{"formula": "C6Cr3Ti2W", "sg": "C2/m", "case": "under uniaxial strain of -1.5% in the [010] direction", "xc": "BEEF-vdW", "magnetization M [μ_B/atom]": 0.39}
{"formula": "PtS6V2", "sg": "C2/m", "xc": "r²SCAN+rVV10", "magnetization M [μ_B/atom]": 0.00}
{"formula": "Cu2Pd3Te4", "sg": "P4mm", "xc": "r²SCAN+rVV10", "magnetization M [μ_B/atom]": 0.00}
{"formula": "CePo2", "sg": "P4/nmm", "xc": "r²SCAN+rVV10", "magnetization M [μ_B/atom]": 0.00}
{"formula": "Er2Mg11Si", "sg": "P4/nmm", "xc": "r2SCAN", "remark": "4f moments left out", "magnetization M [μ_B/atom]": 0.00}
{"formula": "Cd3O8Sb2", "sg": "I41/a", "xc": "r2SCAN", "magnetization M [μ_B/atom]": 0.00}
{"formula": "LiTe2Y", "sg": "P2/m", "xc": "r2SCAN", "magnetization M [μ_B/atom]": 0.00}
{"formula": "CePt", "sg": "Cmcm", "xc": "PBE0", "magnetization M [μ_B/atom]": 0.60}
{"formula": "CsI6In2Pu", "sg": "P1", "xc": "r²SCAN+rVV10", "magnetization M [μ_B/atom]": 0.00}
{"formula": "Ba2IrO6", "sg": "P63mc", "xc": "r2SCAN", "magnetization M [μ_B/atom]": 0.11}
{"formula": "Cr3Mo3Si2", "sg": "R32", "xc": "r2SCAN", "magnetization M [μ_B/atom]": 0.04}
{"formula": "CdLiSb", "sg": "P63/mmc", "xc": "r2SCAN", "magnetization M [μ_B/atom]": 0.00}
{"formula": "Al2Co3V", "sg": "P4/mmm", "xc": "LDA (VWN)", "magnetization M [μ_B/atom]": 0.28}
{"formula": "NaCa2OsO6", "sg": "P21/c", "xc": "r2SCAN", "remark": "the magnetic order is undecided", "magnetization M [μ_B/atom]": 0.10}
{"formula": "Cu2TiZn2", "sg": "Immm", "xc": "r2SCAN", "magnetization M [μ_B/atom]": 0.00}
{"formula": "Fe3IrSc2", "sg": "P63/mmc", "xc": "r2SCAN", "magnetization M [μ_B/atom]": 1.06}
{"formula": "Bi2La5Si2", "sg": "Cmce", "xc": "r²SCAN+rVV10", "magnetization M [μ_B/atom]": 0.25}
{"formula": "CrO6Sr2W", "sg": "I4/mmm", "xc": "r²SCAN+U", "magnetization M [μ_B/atom]": 0.00}
{"formula": "KMnPO3F3", "sg": "P21/c", "xc": "r²SCAN+U", "magnetization M [μ_B/atom]": 0.44}
{"formula": "TiCrFe2Sb2", "sg": "I-42d", "xc": "PBEsol", "magnetization M [μ_B/atom]": 0.00}
{"formula": "B2MgMnO5", "sg": "P-1", "xc": "r²SCAN+U", "magnetization M [μ_B/atom]": 0.00}
{"formula": "SSeV", "sg": "P3m1", "case": "(3,3) superlattice", "xc": "vdW-DF-cx", "magnetization M [μ_B/atom]": 0.20}
{"formula": "CrSe2Sn", "sg": "R-3m", "xc": "r2SCAN", "magnetization M [μ_B/atom]": 0.00}
{"formula": "Cu9Si4Sr", "sg": "I4/mcm", "xc": "r2SCAN", "magnetization M [μ_B/atom]": 0.00}
{"formula": "AgAuF6H", "sg": "P1", "xc": "r2SCAN", "magnetization M [μ_B/atom]": 0.00}
{"formula": "FeGeMn", "sg": "P-3m1", "xc": "r2SCAN", "magnetization M [μ_B/atom]": 0.56}
{"formula": "Ni2MoSe5", "sg": "P3m1", "xc": "r²SCAN+rVV10", "magnetization M [μ_B/atom]": 0.01}
{"formula": "AlGeTe3", "sg": "P-31m", "xc": "r²SCAN+rVV10", "magnetization M [μ_B/atom]": 0.00}
{"formula": "Fe3Pt4Si", "sg": "I4/mmm", "xc": "LDA", "magnetization M [μ_B/atom]": 1.18}
{"formula": "La3Mn4O24Sr5W4", "sg": "P1", "xc": "r²SCAN+U", "magnetization M [μ_B/atom]": 0.42}
{"formula": "Bi6O12Os", "sg": "R-3", "xc": "r2SCAN", "magnetization M [μ_B/atom]": 0.00}
{"formula": "F8RhSr2", "sg": "C2/m", "xc": "r2SCAN", "magnetization M [μ_B/atom]": 0.00}